Computed values

WC run on Ba₂SrPbTe₄ in P2/m, keeping the Ba₂SrCaTe₄ lattice finished: theoretical Eg^dir = 1.817 eV